With r2SCAN, we obtain for AgGa5S8 (F-43m) a unit cell volume of 1079 Å³, a number of atoms in the cell of 56 and a volume per atom of 19.27 Å³.
With r2SCAN, we obtain for Y2V4Si3C3 (C2/c) a conventional cell volume of 635.5 Å³ and a number of atoms in the cell of 48.
With PET-OMat-S (machine-learned potential), we obtain for L12 NbRh3 a conventional cell volume of 59.25 Å³ and a number of atoms in the cell of 4.
Calculations on Ba2PtO2 (I4/mmm) with r2SCAN yield a conventional cell volume of 203.2 Å³ and a number of atoms in the cell of 10.
With r2SCAN+D4, we obtain for Cu2TaS4 (I-42m) a cell volume of 303.7 Å³ and a number of atoms in the cell of 14.
Calculations on NaAg3Li4S4 (P-43m) with LDA yield a unit cell volume of 203.5 Å³ and a number of atoms in the cell of 12.
Calculations on Sn3S2Se4 (P-3m1) with r2SCAN+rVV10 yield a volume of the unit cell of 226.9 Å³ and a number of atoms in the cell of 9.
With r2SCAN, we obtain for Ta3V3CrGa (R3) a unit-cell volume (hexagonal axes) of 360.0 Å³ and a number of atoms in the cell of 24.
Calculations on germanium dioxide (P1) with r2SCAN yield a volume of the unit cell of 198.1 Å³ and a number of formula units Z of 4.
With r2SCAN, we obtain for orthorhombic barium carbonate (Pnma) a cell volume V (20 atoms) of 305.2 Å³.
Calculations on HfMoN2 (P-6m2) with MACE-MPA-0 (machine-learned potential) yield a conventional cell volume of 49.72 Å³ and a number of atoms in the cell of 4.
Calculations on MgGa2Se2STe (P1) with PET-OMat-S (machine-learned potential) yield a unit cell volume (7 atoms) of 191.1 Å³ and a volume per atom of 27.30 Å³.
With SevenNet-l3i5 (machine-learned potential), we obtain for TiNbPt10 (C2/m) a unit-cell volume (Z = 2) of 377.8 Å³.
With HSE06, we obtain for Cs2PdH4 (I4/mmm) a volume of the conventional unit cell (Z = 2) of 352.7 Å³ and a volume per atom of 25.19 Å³.
With PBE+U, we obtain for MnReO5 (Pnma) a cell volume (28 atoms) of 465.1 Å³ and a volume per atom of 16.61 Å³.
Calculations on RuCoSi2 (P4/mmm) with PET-OMat-S (machine-learned potential) yield a unit cell volume of 47.06 Å³ and a number of formula units Z of 1.
With r2SCAN, we obtain for SmMnC2 (Amm2) a unit cell volume (Z = 2) of 107.5 Å³.
Calculations on wurtzite cadmium sulfide with PET-MAD-S 1.6+D3(BJ) (machine-learned potential) yield a unit cell volume of 99.88 Å³, a number of atoms in the cell of 4 and a volume per atom of 24.97 Å³.
Calculations on Ba6ZrSe5S3 (Fmm2) with PET-OMAD-S+D3(BJ) (machine-learned potential) yield a volume of the conventional unit cell (60 atoms) of 1987 Å³.
With optB86b-vdW, we obtain for NbSi2P4 (R3m) a unit cell volume (hexagonal axes) of 402.1 Å³, a number of atoms in the cell of 21 and a volume per atom of 19.15 Å³.
With PBEsol, we obtain for TiZrCu (I4mm) a conventional cell volume (6 atoms) of 100.4 Å³.
Calculations on Sn4C2TeSe (P-6m2) with N12 (remark: doubtful: it relaxed to a cell whose proportions differ from the given one's by over 8%) yield a cell volume V of 155.6 Å³ and a number of formula units Z of 1.
With r2SCAN, we obtain for Zr3NbC4 (Pm-3m) a unit cell volume (8 atoms) of 100.4 Å³.
Calculations on Cs3NbO4 (Imm2) with PBEsol yield a cell volume (Z = 2) of 408.1 Å³.
With r2SCAN, we obtain for Na6PtGe2 (R-3m) a unit cell volume (hexagonal axes) of 649.9 Å³ and a number of atoms in the cell of 27.
With PBE+U, we obtain for GdPt2Al3 (P6/mmm) a volume of the conventional unit cell of 325.8 Å³ and a number of formula units Z of 3.
With r2SCAN, we obtain for CuAu-I ordered InGaAs2 (P-4m2) a unit cell volume (4 atoms) of 102.1 Å³ and a volume per atom of 25.53 Å³.
Calculations on BaTaO3 (Pm-3m) with MACE-MPA-0 (machine-learned potential) yield a cell volume V (Z = 1) of 70.66 Å³ and a volume per atom of 14.13 Å³.
With LDA, we obtain for NaInSi (P4/nmm) a unit cell volume (Z = 2) of 139.4 Å³.
With HSE06, we obtain for gallium trichloride (C2/m) a cell volume (Z = 4) of 582.6 Å³.
Calculations on rock-salt InN (Fm-3m) with PBE yield a volume of the conventional unit cell of 104.3 Å³ and a number of atoms in the cell of 8.
With r2SCAN+rVV10, we obtain for Tl4CdTe3 (Iba2) a volume of the conventional unit cell of 1037 Å³, a number of atoms in the cell of 32 and a volume per atom of 32.42 Å³.